First-principles data

FeHf<sub>2</sub>Mn [P4/mmm, tetragonal] by r2SCAN meta-GGA → electronic DOS at the Fermi energy 1.11 per eV per atom
BiCa<sub>2</sub>NbO<sub>6</sub> [C2/m, monoclinic] by OFR2 → formation energy per atom -2.5 eV per atom
AlAs<sub>3</sub>Ga<sub>3</sub>N [Amm2, orthorhombic] by r2SCAN meta-GGA (remark: without LO-TO splitting) → maximum zone-center phonon frequency (no LO-TO splitting) 484 cm^-1
O<sub>6</sub>Se<sub>2</sub>Si [P2<sub>1</sub>/c, monoclinic], for T = 300 K by r2SCAN meta-GGA → cubic force at classical thermal amplitudes (% of harmonic) 12, percentage contribution of four-phonon processes to the scattering of heat-carrying phonons 5, coherences' conductivity κ<sub>C</sub> as a percentage of total lattice thermal conductivity 2
Ge<sub>2</sub>Pt<sub>2</sub>Y [C2/m, monoclinic] by r2SCAN meta-GGA → minimum Pt–Ge interatomic distance 2.50 Å, minimum Y–Ge interatomic distance 2.98 Å
F<sub>5</sub>NaW [C2/c, monoclinic] by r2SCAN+U → W-site μ<sub>spin</sub> magnitude (incl. SOC) 0.87 μB
CaO<sub>6</sub>RuSrY [Pc, monoclinic] by r2SCAN meta-GGA → total magnetic moment per atom 0.0 μB/atom
Ag<sub>3</sub>F<sub>6</sub>Mn [P2<sub>1</sub>/c, monoclinic] by r2SCAN+U → Curie transition temperature 5.9 K, T<sub>ord</sub> (mean field) 8.1 K, Weiss temperature θ<sub>W</sub> 8.1 K, magnon bandwidth 1.5 meV, spin wave stiffness D 4.8 meV Å², exchange stiffness 0.06 pJ/m